crystal; space group; theory; remark; result
orthorhombic Ge2Pt3; Pnma; r2SCAN; -; volume of the unit cell (40 atoms) 644.4 Å³
monoclinic CO4Si; P2/c; r²SCAN+rVV10; -; volume of the unit cell (Z = 8) 669.6 Å³
triclinic Cu2O5Ru2; P1; r2SCAN; -; "volume of the unit cell (Z = 8) 789.8 Å³; volume per atom 10.97 Å³"
tetragonal AlKS2; I-4m2; r2SCAN; -; "volume of the unit cell 180.8 Å³; number of formula units Z 2; volume per atom 22.60 Å³"
Cs2Sn2Se3; P213; rev-vdW-DF2; -; "volume of the unit cell (28 atoms) 1026 Å³; volume per atom 36.65 Å³"
orthorhombic Ga6Hf2La3Sc; Cmmm; PET-MAD-S 1.6 (machine-learned potential); -; "volume of the unit cell 532.5 Å³; number of formula units Z 2; volume per atom 22.19 Å³"
tetragonal SSe2TeZn4; I-42m; PBEsol; -; "volume of the unit cell 364.4 Å³; number of formula units Z 2"
monoclinic C5Nb3W3; Cm; r2SCAN; -; "volume of the unit cell 256.8 Å³; number of atoms in the cell 22"
rhombohedral Ba3O7Sr4; R-3m; r2SCAN; -; "volume of the unit cell (hexagonal axes, Z = 3) 792.5 Å³; volume per atom 18.87 Å³"
trigonal AlAuNiZr; P-3m1; r²SCAN+rVV10; -; "volume of the unit cell 130.8 Å³; number of formula units Z 2; volume per atom 16.35 Å³"
Sc5Ag4In; P4/mmm; PET-OMAD-S (machine-learned potential); -; volume of the unit cell (10 atoms) 197.9 Å³
trigonal Pt2Se3Te3Zr; P3m1; BEEF-vdW; -; "volume of the unit cell 236.9 Å³; number of atoms in the cell 9; volume per atom 26.32 Å³"
monoclinic Cl2InN2V; Cm; LDA; -; "volume of the unit cell 213.2 Å³; number of formula units Z 2"
rhombohedral Mg2MnO6W; R3; r²SCAN+U+rVV10; -; volume of the unit cell (hexagonal axes, 30 atoms) 323.1 Å³
orthorhombic MnSO4 (manganese(II) sulfate); Cmcm; PBE; -; "volume of the unit cell (Z = 4) 304.0 Å³; volume per atom 12.67 Å³"
Zr6NbRh5; Immm; PBEsol; -; "volume of the unit cell 418.7 Å³; number of formula units Z 2; volume per atom 17.44 Å³"
tetragonal O6SnSr2Ti; I4/m; revM06; -; volume of the unit cell (20 atoms) 251.0 Å³
tetragonal AgHfPd2; P4/mmm; r2SCAN; -; "volume of the unit cell (4 atoms) 67.47 Å³; volume per atom 16.87 Å³"
hexagonal GaHfPt; P-6m2; r2SCAN; -; "volume of the unit cell 51.11 Å³; number of atoms in the cell 3"
monoclinic Cu2Se3Si; Cc; r2SCAN; -; "volume of the unit cell (Z = 4) 496.1 Å³; volume per atom 20.67 Å³"
Ti3Nb2Mo3; Immm; r2SCAN; -; "volume of the unit cell (16 atoms) 263.2 Å³; volume per atom 16.45 Å³"
rhombohedral PbZrO3 (PZO); R-3c; r2SCAN; -; "volume of the unit cell (hexagonal axes) 425.4 Å³; number of atoms in the cell 30"
rhombohedral Li5Zn2; R-3m; LDA; -; "volume of the unit cell (hexagonal axes) 309.3 Å³; number of atoms in the cell 21"
hexagonal BaLiSb; P63/mmc; r²SCAN+rVV10; -; "volume of the unit cell 189.8 Å³; number of formula units Z 2; volume per atom 31.63 Å³"
L21 AlMn2Ti; -; r2SCAN; -; volume of the unit cell (Z = 4) 214.4 Å³
hexagonal Sc2Sn; P63/mmc; r²SCAN+rVV10; -; "volume of the unit cell 134.7 Å³; number of formula units Z 2; volume per atom 22.45 Å³"
tetragonal Al2O5Si; I41/amd; r2SCAN; -; volume of the unit cell (Z = 4) 318.4 Å³
cubic ClK2O6Sc; Fm-3m; MACE-MPA-0 (machine-learned potential); -; "volume of the unit cell 481.0 Å³; number of formula units Z 4; volume per atom 12.02 Å³"
AgCO3; R-3c; PBEsol; -; volume of the unit cell (hexagonal axes, Z = 6) 336.7 Å³
VCu2Bi; Pm; r²SCAN+rVV10; -; "volume of the unit cell 1361 Å³; number of formula units Z 20"
Cs2KLuCl6; Fm-3m; r²SCAN+rVV10; -; "volume of the unit cell 1320 Å³; number of formula units Z 4"
triclinic Cu2Ga2Mn2SSe5; P1; PET-OMat-S (machine-learned potential); not the ground state; volume of the unit cell (12 atoms) 273.7 Å³